DFT results

Calculations on monoclinic CsKNi(CN)4 in C2/c, No. 15 with r2SCAN yield an ε(0) of 6.

With HSE06 + SOC, we obtain for hole carriers in monoclinic BaYGaS4 in P21/m, No. 11 a S (900 K, doping 1e+18 cm⁻³) of 683 μV K⁻¹, a S (900 K, doping 1e+19 cm⁻³) of 484 μV K⁻¹, a S (900 K, doping 1e+20 cm⁻³) of 288 μV K⁻¹ and a S (900 K, doping 1e+21 cm⁻³) of 99 μV K⁻¹.

With MACE-MPA-0 (machine-learned potential), we obtain for cubic TiVMoRu in F-43m, No. 216 a formation enthalpy of -0.4 eV per atom.

With r2SCAN+U, we obtain for rhombohedral NiSb3(PO4)6 in R3, No. 146 a spontaneous magnetization of 0.080 T.

With r2SCAN+rVV10, we obtain for BaBSe3 in P21/c a modulus of elasticity in shear of 12.3 GPa, a Young's modulus of 32.2 GPa, a Poisson's ratio of 0.32, a volumetric mass density of 4.73 g/cc, a bulk modulus of 28.3 GPa and a universal elastic anisotropy (A_U) of 2.3.

With HSE06, we obtain for orthorhombic Bi2Th2O6Se in Pnnm, No. 58 a V/N of 17 Å³/atom.

Calculations on the point defect C_Ge in ilmenite-type magnesium metagermanate in R-3, No. 148 (1/8 substitution) with PBEsol yield an energy of substitution of 3.4 eV.

With r2SCAN, we obtain for KTl2LuF6 in I4/m an electron effective mass for density of states calculations of 0.99 m0, an effective density of states in the conduction band at 300 K of 2.5e+19 cm^-3, a ΔE to next CB of 0.66 eV, a hole effective mass m_p* of 4.3 m0, an effective hole mass for density of states calculations of 5.5 m0 and an effective density of states in the valence band at 300 K of 3.2e+20 cm^-3.

Calculations on monoclinic CdZnHg2Se3Te in Cm, No. 8 with Stillinger-Weber (force field) yield a polycrystalline shear wave velocity of 1.811 km s⁻¹ and a Debye temperature Θ_D from the average sound velocity of 198.7 K.

With r2SCAN, we obtain for B-type Sc2O3 in C2/m (+1.5% uniaxial strain along [001], other dimensions held) a mean nearest-neighbour (NN) spacing of 2.077 Å, a shortest O–neighbor distance in the first coordination shell of 2.045 Å and a maximum first-shell bond length around oxygen of 2.555 Å.

Calculations on tetragonal La3Y4 in I4/mmm, No. 139 with r2SCAN yield a compression modulus of 32 GPa.

With r2SCAN, we obtain for monoclinic silicon(IV) oxide in Cc, No. 9 a computed E_gap of 6.3 eV. In experiments on SiO2 (hexagonal, P3121), the band gap is 8.9 eV (direct).

Calculations on tetragonal Sr2MgNi3Ge4 in P-4m2, No. 115 with r2SCAN yield a formation enthalpy of -0.4 eV per atom.

With r2SCAN+rVV10 with HSE06 band edges, we obtain for the point defect Te_Sb in monoclinic diantimony tritelluride in C2/m, No. 12 (4i position, fractional coordinates 0.24, 0, 0.68) an ε(+1/-1) − E_v of 0.37 eV and an E_c − ε(+1/-1) of 0.15 eV.

Calculations on hexagonal BaNi3Au2 in P6/mmm, No. 191 with r2SCAN yield a reflectivity at 450 nm of 49 %, a reflectivity at 550 nm of 54 %, a reflectivity at 633 nm of 56 % and a reflectivity at 650 nm of 55 %.

With r2SCAN-L, we obtain for fluorite protactinium(IV) oxide (110) (9.5 Å slab) a density of states N(E) averaged over approximately E_F ± 0.2 eV of 1.293 states/eV per atom.

Calculations on hexagonal PtAg in P-6m2, No. 187 with r2SCAN yield a density of states at the Fermi level with spin-orbit coupling of 0.41 per eV per atom.

Calculations on monoclinic manganese(III) arsenate in P21/c, No. 14 (300 K) with r2SCAN+U yield a percentage ratio of third-order to harmonic forces under classical thermal sampling of 15, a percent 4-phonon contribution to τ⁻¹ of heat-carrying phonons of 18 and a coherences' conductivity κ_C as a percentage of total lattice thermal conductivity of 15.

Calculations on monoclinic Pd7In5 in P2/m, No. 10 with r2SCAN yield a volumetric mass density of 10.73 g/cc, a decomposition energy (negative if stable) of 28 meV per atom, an E_coh of 3.95 eV per atom and a Fermi-level density of states of 0.37 per eV per atom.

Calculations on tetragonal Rb2TlMn2Cl7 in I4/mmm, No. 139 with r2SCAN+U+rVV10 yield a hole effective mass in the ab plane of 9.4 m0 and a hole eff. mass (c direction) of 4.6 m0.

With PET-OMat-S (machine-learned potential), we obtain for W9Cu in Cmmm a formation enthalpy of 0.1 eV per atom.

Calculations on a-Ti18.2Bi13.9Si3.6O64.3 with r2SCAN+rVV10 (remark: a learned potential made the glass) yield a gravimetric density of 5.929 g/cc, a Young's modulus of 76.617 GPa, a mean number of nearest neighbours around a cation of 5.372, an avg. bond length of 2.066 Å and a formation energy relative to the pure elements of -2.588 eV per atom.

With r2SCAN, we obtain for orthorhombic Zr3AuP in Cmcm, No. 63 a spectral extent of optical hyperbolicity of 0.00 eV and an average imaginary part of the interband relative permittivity (800–2500 nm) of 37.

Calculations on tetragonal PdCu4Au5 in P4/mmm, No. 123 with r2SCAN yield a lightness (L*) of 84, a CIELAB a* (+ red, − green) of 1, a colour coordinate b* of 10 and a colour coordinate C* (CIELAB) of 10.

With r2SCAN, we obtain for YCuTe2 in P3m1 an optical dielectric constant calculated with r2SCAN of 10.78.

Calculations on monoclinic PdAuZn4 in C2/m, No. 12 with r2SCAN yield a real part ε_1 of the complex permittivity for 633 nm light of -16 and an absorptive part ε_2 of the complex permittivity for 633 nm light of 11.

Calculations on BiTaSe4 in I41/a with r2SCAN yield a lowest zone-center optical phonon frequency (negative if imaginary) of -31.39 cm⁻¹.

Calculations on tetragonal MnCoPt2 in P4/mmm, No. 123 with r2SCAN yield a formation enthalpy of -0.4 eV per atom.

Calculations on monoclinic InGaAl8As4P6 in Pm, No. 6 (-0.75% (001) biaxial strain) with GLLB-SC yield a hole effective mass (harmonic mean over directions) of 0.333 m0.

With r2SCAN + SOC, we obtain for CoRh2Ir in I-4m2 a m_L(Co) with spins along the c direction of 0.083 μB and a m_orb(Co) for M ∥ [110] of 0.094 μB.

Calculations on trigonal SrPb2 in P-3m1, No. 164 with PBEsol yield a compression modulus of 34 GPa.

Calculations on Mg2AuGa8 in P4/mmm with r2SCAN yield a reflectivity at 450 nm of 83 %, a reflectivity at 550 nm of 82 %, a reflectivity at 633 nm of 82 % and a reflectivity at 650 nm of 82 %.